Computed values

formula  symmetry  case  method  remark  result
Ca2RbO6At  R-3, #148  in the RbSr2O6At lattice  r²SCAN+D3(BJ)-ATM  without LO-TO splitting  highest Γ-point phonon frequency 656 1/cm
Mn5Sr5O13  P4/m, #83  -  HSE06  -  calculated band gap Eg 2.0 eV
VBiCsI6  P312, #149  -  r²SCAN+U+rVV10  -  V 3d-band center vs. VBM (occupied states) -0.78 eV; electron occupation of the 5p subshell per iodine atom 5.4; I 5p-band center vs. VBM (occupied states) -2.01 eV
WS3  Pbcn, #60  under 1 GPa pressure  rev-vdW-DF2  -  a 8.255 angstrom; length of lattice vector b 10.92 angstrom; length of lattice vector c 8.251 angstrom; ρ_calc 5.003 g/cm^3; average nearest-neighbor distance 2.210 angstrom; minimum distance from S to its nearest neighbors 2.122 angstrom
Li8Mn3CrP6O24  P1, #1  -  r²SCAN+U  -  modulus of rigidity (G) 40 GPa; tensile modulus 105 GPa
Zr6PtGa  Pm-3  -  r2SCAN  -  electron occupation of the 4d subshell per zirconium atom 3.1; barycentre of the filled part of the Zr 4d band referenced to the Fermi energy -1.38 eV; electron occupation of the 5d subshell per platinum atom 8.8; barycentre of the filled part of the Pt 5d band referenced to the Fermi energy -3.57 eV; electron occupation of the 4s subshell per gallium atom 1.2; barycentre of the filled part of the Ga 4s band referenced to the Fermi energy -6.65 eV
orthorhombic WO3  Pbcn, #60  -  r2SCAN  without LO-TO splitting  highest Γ-point phonon frequency 1077 1/cm
NbInO4  P2/c, #13  N-on-O substitution, on the 4g position, fractional coordinates 0.29, 0.4, 0.06  HSE06  -  charge-state transition level (3+/2+) referenced to the VBM 1.36 eV; charge-state transition level (3+/2+) under the CBM 3.52 eV; charge-state transition level (0/−) referenced to the VBM 2.10 eV; charge-state transition level (0/−) under the CBM 2.77 eV
YScPt2  P4/mmm  -  r2SCAN  -  imaginary part of the interband dielectric function at 0.5 eV 26; imaginary part of the interband dielectric function at 0.75 eV 8.2; imaginary part of the interband dielectric function at 1 eV 5.6; imaginary part of the interband dielectric function at 1.25 eV 8.2; imaginary part of the interband dielectric function at 1.5 eV 12; imaginary part of the interband dielectric function at 2 eV 8.1
CoIrMnGe  F-43m, #216  Ag-on-Ir substitution, 1 in every 8 substituted  GAM  doubtful: it includes the strain energy of another functional's geometry  substitutional energy 2.3 eV
Sc2IrCoGa4  Amm2  -1% biaxial strain in the (001) plane  SCAN+rVV10  -  calculated band gap Eg 0.0 eV
Y2PSe  I4_1/amd, #141  -  r2SCAN  -  electron occupation of the 4d subshell per yttrium atom 2.1; electron occupation of the 3p subshell per phosphorus atom 4.0; barycentre of the filled part of the P 3p band referenced to the Fermi energy -3.36 eV; electron occupation of the 4p subshell per selenium atom 4.6; barycentre of the filled part of the Se 4p band referenced to the Fermi energy -4.99 eV
AuRh5Hf2  Pbam, #55  -  r2SCAN  -  average atomic basin volume of hafnium from Bader analysis 11.8 Å^3; average atomic basin volume of rhodium from Bader analysis 16.2 Å^3; average atomic basin volume of gold from Bader analysis 18.4 Å^3
MnRbBr3  P6_3cm, #185  -  r²SCAN+U+rVV10  -  EFG tensor eigenvalue Vzz for Rb 1.53 ×10²¹ V/m²; quadrupole asymmetry parameter for rubidium 0.29; magnitude of the Rb quadrupole coupling constant 4.95 MHz; highest ν_NQR(Rb) 2.51 MHz
PdMg  P4/mmm, #123  -  r2SCAN  -  imaginary part of the interband dielectric function at 3 eV 7.1; imaginary part of the interband dielectric function at 5 eV 3.9
CrTiB2  Amm2, #38  -  r2SCAN  -  CIELAB lightness 75; CIELAB a* 4; CIELAB b* 0.00; C* (CIELAB color) 4
γ-AgMgSb  -  mobile electrons  r²SCAN with spin–orbit coupling  The undoped crystal's own electrons and holes change the coefficient by 10 μV/K or more up to 10²¹ per cm³ at 300 K, up to 10²¹ at 600 K and up to 10²¹ at 900 K, and the second set's often at heavier doping and lower temperature too. Those values hang on the overlap, and on giving electrons and holes the same relaxation time. r2SCAN can close a real gap. HSE06 gives these bands no gap  S at carrier concentration 1e+18 cm⁻³ and T = 600 K 0 μV/K; S at carrier concentration 1e+19 cm⁻³ and T = 600 K 0 μV/K; S at carrier concentration 1e+20 cm⁻³ and T = 600 K -2 μV/K; S at carrier concentration 1e+21 cm⁻³ and T = 600 K -16 μV/K
Pb3TiO6  Cmc21  -  r²SCAN with spin–orbit coupling  The undoped crystal's own electrons and holes change the coefficient by 10 μV/K or more up to 10¹⁸ per cm³ at 900 K, and the second set's often at heavier doping and lower temperature too. Those values hang on the gap, and on giving electrons and holes the same relaxation time. r2SCAN usually makes a gap too narrow. HSE06 gives these bands a gap of 1.93 eV  Seebeck coefficient S (undoped, DOS scattering, 900 K) -631 μV/K
V3C2P  P63/mmc  -  r2SCAN  metallic, and in good metals electrons carry most of the heat  Pugh's ratio B/G 1.61; longitudinal acoustic velocity 9.12 km s⁻¹; transverse elastic wave velocity vt 5.32 km s⁻¹; average elastic wave velocity vm 5.90 km s⁻¹; Debye temperature (ΘD) 807 K; κph,min 2.3 W m⁻¹ K⁻¹
yellow-phase PbCsI3  -  after r2SCAN+rVV10 structural relaxation  PBE0  -  calculated minimum vertical gap between the valence and conduction bands 3.90 eV
SnMgPb2Se4  P2/m, #10  +2.25% strain applied along the [010] axis  PBEsol  -  lowest optical-branch frequency at the BZ center (negative for an imaginary mode) 36.36 1/cm
SnZn2Hf2  Cmmm, #65  -  r2SCAN  -  magnitude of the Zn quadrupole coupling constant 9.86 MHz; highest ν_NQR(Zn) 2.95 MHz; EFG tensor eigenvalue Vzz for Sn -11.7 ×10²¹ V/m²; quadrupole asymmetry parameter for tin 0.98
Ho2ZnS2O14Te2  P-1, #2  -  r2SCAN  -  24 component of the elastic stiffness tensor in Voigt notation 0.3 GPa; 25 component of the elastic stiffness tensor in Voigt notation -9.2 GPa; 26 component of the elastic stiffness tensor in Voigt notation -2.7 GPa; 34 component of the elastic stiffness tensor in Voigt notation 8.1 GPa; 35 component of the elastic stiffness tensor in Voigt notation -0.8 GPa; 36 component of the elastic stiffness tensor in Voigt notation 11.4 GPa
Zn5La4Sr  P4/mmm, #123  -  r2SCAN  -  EFG tensor eigenvalue Vzz for Sr -3.04 ×10²¹ V/m²; quadrupole asymmetry parameter for strontium 0.00; magnitude of the Sr quadrupole coupling constant 22.4 MHz; highest ν_NQR(Sr) 3.74 MHz